First-principles data

| Crystal | Symmetry | Case | Functional | Result |
|---|---|---|---|---|
| LiScRhSn | F-43m | - | DFT-PBE | volume per atom 17.0 Å³ per atom |
| ilmenite CdSnO3 | R-3 | - | DFT-PBEsol | volume per atom 12.9 Å³ per atom |
| 1T-CoTe2 | - | 2D form, 3 layers | DFT-r2SCAN | work function φ 5.10 eV |
| CaMg(TeO3)2 | R-3 | - | DFT-HSE06 | calculated minimum direct energy gap 3.72 eV |
| TaMoS4 | P-6m2 | W incorporated on the Mo sublattice, 1 in 4 | PBE+D3(BJ) | mean density of states in a window of roughly ±0.4 eV centred on EF 0.330 states/eV per atom |
| Rh2Pt6B | P63/mmc | - | DFT-r2SCAN | magnetic moment per atom 0.12 μB/atom |
| K2TcCl6 | P-3m1 | - | DFT-PBE | magnetization μ_0M (PBE) 0.00 T |
| RbK3I4 | Pm-3m | - | DFT-PBEsol | polycrystalline transverse sound velocity 1.331 km s⁻¹; Debye temperature derived from elastic moduli 124.5 K |
| V2Al | I4/mmm | - | DFT-r2SCAN | calculated density 5.05 g cm⁻³; atomisation energy per atom 4.54 eV atom⁻¹; density of states at the Fermi energy 0.84 per eV per atom |
| AcBO3 | Pnma | - | DFT-r2SCAN | volume per atom 13.5 Å³ per atom |
| GaBAs2 | R3m | +1.5% uniaxial strain along [0001] | DFT-PBEsol | average lateral strain -0.288 % |
| Fr5Co2O7 | Fmm2 | - | r2SCAN+U | E_form -1.24 eV atom⁻¹ |
| LiSmSn2 | Cmcm | - | the free ion's multiplets | effective magnetic moment of the free f ion at 300 K 1.6 Bohr magnetons |
| WGeTa | I4mm | - | SevenNet-l3i5 (machine-learned potential) | E_form -0.11 eV atom⁻¹ |
| Pb2TeI2 | P3m1 | - | vdW-DF3-opt2 | volume per atom 39.0 Å³ per atom |
| SrIn4I6 | P4/mnc | - | r2SCAN+rVV10 | calculated density 5.15 g cm⁻³; energy relative to competing phases 46 meV atom⁻¹; atomisation energy per atom 2.80 eV atom⁻¹ |